Task: estimate the r2SCAN result for KErP2S7 [P21/c].
Answer: nearest neighbours (P–S) 2.00 Å, nearest neighbours (Er–S) 2.74 Å and nearest neighbours (K–S) 3.27 Å

Q: What does r2SCAN give for Y6Ag2Al [Immm]?
A: The nearest neighbours (Ag–Ag) is 2.70 Å, the nearest neighbours (Y–Ag) is 2.91 Å and the nearest neighbours (Y–Al) is 3.13 Å.

Task: estimate the r²SCAN+U+rVV10 result for Cs6Fe3Br14 [P1].
Answer: nearest neighbours (Fe–Br) 2.35 Å and nearest neighbours (Cs–Br) 3.46 Å

Q: What does r2SCAN give for LaCu9Zn2 [I41/amd, no. 141]?
A: The nearest neighbours (Cu–Zn) is 2.46 Å and the nearest neighbours (La–Cu) is 3.19 Å.

Task: estimate the r2SCAN result for Rb3HgNp2O9 [P-3m1, no. 164].
Answer: nearest neighbours (Np–O) 1.97 Å, nearest neighbours (Hg–O) 2.37 Å and nearest neighbours (Rb–O) 3.02 Å

Task: estimate the r2SCAN result for Ti2TaNb8 [C2/m, no. 12].
Answer: nearest neighbours (Nb–Nb) 2.68 Å, nearest neighbours (Ti–Nb) 2.80 Å and nearest neighbours (Ta–Nb) 2.85 Å

Q: What does r2SCAN give for Ca2In5Sn5 [P-1, no. 2]?
A: The nearest neighbours (In–Sn) is 2.98 Å, the nearest neighbours (Sn–Sn) is 2.99 Å, the nearest neighbours (In–In) is 3.07 Å and the nearest neighbours (Ca–In) is 3.37 Å.

Task: estimate the r2SCAN result for YAu4GaAl2 [R-3m, no. 166].
Answer: nearest neighbours (Au–Al) 2.59 Å, nearest neighbours (Au–Ga) 2.75 Å and nearest neighbours (Y–Au) 3.03 Å

Q: What does r2SCAN give for MgCoIO6 [P312, no. 149]?
A: The nearest neighbours (Co–O) is 1.89 Å, the nearest neighbours (I–O) is 1.89 Å and the nearest neighbours (Mg–O) is 2.14 Å.

Q: What does r2SCAN give for Ti2Ni9Si [P4/mmm]?
A: The nearest neighbours (Ni–Ni) is 2.44 Å, the nearest neighbours (Ni–Si) is 2.44 Å and the nearest neighbours (Ti–Ni) is 2.51 Å.

Q: What does r²SCAN+rVV10 give for WMo2Te4S2 [P3m1, no. 156]?
A: The nearest neighbours (W–S) is 2.46 Å and the nearest neighbours (Mo–Te) is 2.70 Å.

Task: estimate the r2SCAN result for Sc6SnAs2Te3 [C2/m, no. 12].
Answer: nearest neighbours (Sc–As) 2.70 Å, nearest neighbours (Sc–Sn) 2.84 Å and nearest neighbours (Sc–Te) 2.93 Å

Task: estimate the r2SCAN result for AgAu5Zn2 [Immm, no. 71].
Answer: nearest neighbours (Au–Zn) 2.55 Å and nearest neighbours (Ag–Ag) 2.98 Å

Q: What does r2SCAN give for Sr2CrPaS6 [P21/c, no. 14]?
A: The nearest neighbours (Cr–S) is 2.42 Å, the nearest neighbours (Pa–S) is 2.61 Å and the nearest neighbours (Sr–S) is 3.00 Å.

Task: estimate the r2SCAN result for FeAuSn2 [P-3m1, no. 164].
Answer: nearest neighbours (Fe–Au) 2.64 Å and nearest neighbours (Fe–Sn) 2.72 Å

Q: What does r2SCAN give for Sr5Pt2Sn [I4/mcm, no. 140]?
A: The nearest neighbours (Pt–Pt) is 2.78 Å, the nearest neighbours (Sr–Pt) is 3.19 Å and the nearest neighbours (Sr–Sn) is 3.53 Å.